DFT results

| formula | space group | theory | result |
|---|---|---|---|
| tetragonal MgCa₄Sr | P4/mmm, no. 123 | MACE-MPA-0 (machine-learned potential) | unit-cell volume (6 atoms) 243.5 Å³; volume per atom 40.59 Å³ |
| trigonal In₂Ca₂SrBa | P3̄m1, no. 164 | r2SCAN meta-GGA | unit-cell volume 223.3 Å³; number of atoms in the cell 6 |
| Ca2TiNbO6 | P4/mmm | MACE-MPA-0 (machine-learned potential) | unit-cell volume 125.3 Å³; number of atoms in the cell 10; volume per atom 12.53 Å³ |
| ZrNbTi2Si4 | Pmm2 | DFT (PBEsol) | unit-cell volume (8 atoms) 122.7 Å³ |